formula & space group & system & functional & remark & result \\
\hline
tetragonal CaLa$_2$S$_2$F$_4$ & I4/mmm & at 600 K & DFT-r2SCAN & - & κ$_L$ along a in a single 100 nm grain 1.9 W/(m·K); b-axis κ$_{ph}$ within one 100 nm crystallite 1.9 W/(m·K); lattice thermal conductivity along the c axis within a single 100 nm grain 1.2 W/(m·K) \\
glassy Sb–Se (43 at.% Sb and 57 at.% Se) & - & - & r2SCAN with HSE06's shift & a learned potential made the glass; this method failed a lab check: Tauc gap, between like materials & theoretical Tauc-plot optical bandgap 1.16 eV \\